Calculated properties

r²SCAN predicts that CuLaTeS (P2_1/c) has an occupation n_5d per La atom of 1.9, an occupation n_4f per La atom of 0.2, an occupied La 4f band centre relative to the VBM of -2.08 eV, an occupation n_3d per Cu atom of 9.8, an occupied Cu 3d band centre relative to the VBM of -2.41 eV and an occupation n_5s per Te atom of 1.7.